First-principles data

r2SCAN+rVV10 run on WTeSe (P-6m2, no. 187), temperature: 600 K finished: heat-carrier mean free path (median) = 53 nm, median phonon group velocity (heat-carrying modes) = 2.3 km/s, median phonon lifetime (heat-carrying modes) = 20 ps
r2SCAN run on PbZr3O4F6 (Fm-3m, no. 225), temperature: 300 K finished: heat-carrier mean free path (median) = 6.5 nm, median phonon group velocity (heat-carrying modes) = 2.3 km/s, median phonon lifetime (heat-carrying modes) = 2.5 ps
r2SCAN run on MgGaF5 (C222_1, no. 20), temperature: 300 K finished: heat-carrier mean free path (median) = 37 nm, median phonon group velocity (heat-carrying modes) = 3.1 km/s, median phonon lifetime (heat-carrying modes) = 11 ps
r2SCAN run on SrY2Si3O10 (P-1, no. 2), temperature: 300 K finished: heat-carrier mean free path (median) = 19 nm, median phonon group velocity (heat-carrying modes) = 2.9 km/s, median phonon lifetime (heat-carrying modes) = 5.9 ps
r2SCAN run on gadolinium scandate (Pnma, no. 62), temperature: 300 K finished: heat-carrier mean free path (median) = 55 nm, median phonon group velocity (heat-carrying modes) = 3.2 km/s, median phonon lifetime (heat-carrying modes) = 14 ps
r2SCAN run on ordered Sn0.5Ge0.5O2 (I4_1md, no. 109), temperature: 300 K finished: heat-carrier mean free path (median) = 47 nm, median phonon group velocity (heat-carrying modes) = 4.0 km/s, median phonon lifetime (heat-carrying modes) = 10 ps
r2SCAN+rVV10 run on CsDyZnSe3 (Cmcm, no. 63), temperature: 600 K finished: heat-carrier mean free path (median) = 6.9 nm, median phonon group velocity (heat-carrying modes) = 1.5 km/s, median phonon lifetime (heat-carrying modes) = 4.8 ps
r2SCAN+rVV10 run on AgAuAl2Te4 (I-4, no. 82), temperature: 300 K finished: heat-carrier mean free path (median) = 5.9 nm, median phonon group velocity (heat-carrying modes) = 1.3 km/s, median phonon lifetime (heat-carrying modes) = 5.4 ps
r2SCAN run on CaFe2O4-type magnesium aluminate, temperature: 300 K finished: heat-carrier mean free path (median) = 11 nm, median phonon group velocity (heat-carrying modes) = 4.9 km/s, median phonon lifetime (heat-carrying modes) = 2.3 ps
r2SCAN+U run on MgMnTeO6 (P-31c, no. 163), temperature: 600 K finished: heat-carrier mean free path (median) = 21 nm, median phonon group velocity (heat-carrying modes) = 3.6 km/s, median phonon lifetime (heat-carrying modes) = 4.5 ps
r2SCAN run on melilite-type Y2Be2SiO7, temperature: 600 K finished: heat-carrier mean free path (median) = 25 nm, median phonon group velocity (heat-carrying modes) = 4.3 km/s, median phonon lifetime (heat-carrying modes) = 6.1 ps
r2SCAN run on half-Heusler TaRuSb, temperature: 300 K finished: heat-carrier mean free path (median) = 55 nm, median phonon group velocity (heat-carrying modes) = 2.5 km/s, median phonon lifetime (heat-carrying modes) = 20 ps
r2SCAN run on ScTiSbO6 (P-31c, no. 163), temperature: 300 K finished: heat-carrier mean free path (median) = 49 nm, median phonon group velocity (heat-carrying modes) = 3.7 km/s, median phonon lifetime (heat-carrying modes) = 12 ps
r2SCAN run on TiMnIrGe (F-43m, no. 216), temperature: 600 K finished: heat-carrier mean free path (median) = 22 nm, median phonon group velocity (heat-carrying modes) = 2.8 km/s, median phonon lifetime (heat-carrying modes) = 7.2 ps
r2SCAN+rVV10 run on ZnBeTe2 (Pmc2_1, no. 26), temperature: 300 K finished: heat-carrier mean free path (median) = 170 nm, median phonon group velocity (heat-carrying modes) = 2.1 km/s, median phonon lifetime (heat-carrying modes) = 67 ps
r2SCAN run on niobium gallium carbide MAX phase, temperature: 600 K finished: heat-carrier mean free path (median) = 15 nm, median phonon group velocity (heat-carrying modes) = 3.0 km/s, median phonon lifetime (heat-carrying modes) = 5.5 ps